Calculated properties

r2SCAN gives Ti2Cu4Zn (R-3m) a net magnetic moment of 0.00 μB per formula unit.
r2SCAN gives BiScIrO6 (P-31c) a magnetic moment of 0.00 μB/formula unit.
optB88-vdW gives Mg2VO3 (Immm) a magnetic moment of 0.00 μB per formula unit.
optB88-vdW predicts that MgFeGa (I4mm) (remark: not the ground state) has a total spin moment per formula unit of 0.63 μB.
PBE gives YTiCo11 (Imm2) a magnetic moment of 14.98 μB/formula unit.
PBEsol gives La3CoGa3Ge2 (P-62m) a magnetic moment per formula unit of 0.21 μB.
r2SCAN gives CoIrSb6 (Pmmn) a total magnetic moment per formula unit of 0.00 μB.
PBEsol predicts that MnFe2Ni9 (Cmmm) (remark: another spin order may be lower) has a magnetic moment per formula unit of 14.32 μB.